First-principles data

[HSE06] tetragonal AgMg₂GaTe₄ (I-42m, No. 121): volume of the conventional unit cell = 517.1 Å³, number of atoms in the cell = 16
[r²SCAN] monoclinic Ba₅Pd₂Au₅ (C2/m, No. 12): volume of the conventional unit cell (24 atoms) = 726.0 Å³
[HSE06] Ag2HgGeS4 (I-4): volume of the conventional unit cell (16 atoms) = 374.9 Å³
[r²SCAN] NbRh5Zn2 (I4/mmm): volume of the conventional unit cell = 222.7 Å³, number of atoms in the cell = 16
[mBEEF] trigonal Sc₃HfAl₂C₂ (P3m1, No. 156): volume of the conventional unit cell (Z = 1) = 138.6 Å³
[EAM (force field)] tetragonal Fe₂Co₃Cu₃ (P4mm, No. 99): volume of the conventional unit cell (8 atoms) = 92.91 Å³
[r2SCAN+rVV10] trigonal Li₂C₆(CO₃) (P-3c1, No. 165): volume of the conventional unit cell (Z = 2) = 219.1 Å³, volume per atom = 9.130 Å³
[PBEsol] trigonal SrCu₂GeSb₂ (P-3m1, No. 164): volume of the conventional unit cell (6 atoms) = 130.9 Å³
[MACE-MPA-0 (machine-learned potential)] monoclinic LiPrO₂ (P2₁/c, No. 14): volume of the conventional unit cell (Z = 4) = 205.7 Å³
[r2SCAN+U] triclinic Mn₁₂O₁₇F₇ (P1, No. 1): volume of the conventional unit cell (36 atoms) = 364.3 Å³
[HSE06] monoclinic Na₂H₂ClF₃ (Pm, No. 6): volume of the conventional unit cell (8 atoms) = 120.1 Å³, volume per atom = 15.02 Å³
[PBE+D3(BJ)] hexagonal ScNbSe₄ (P-6m2, No. 187): volume of the conventional unit cell = 132.6 Å³, number of atoms in the cell = 6, volume per atom = 22.10 Å³
[PBEsol] tetragonal CdHgSi₂P₄ (I-4, No. 82): volume of the conventional unit cell = 334.0 Å³, number of formula units Z = 2
[r²SCAN] tetragonal Sr₃CuO₂F₄ (P4/mmm, No. 123): volume of the conventional unit cell (Z = 1) = 148.3 Å³, volume per atom = 14.83 Å³
[PBE] B2 TiPt (Pm-3m): volume of the conventional unit cell (2 atoms) = 32.12 Å³
[vdW-DF2] tetragonal SnSiP₂ (I-42d, No. 122): volume of the conventional unit cell (16 atoms) = 394.3 Å³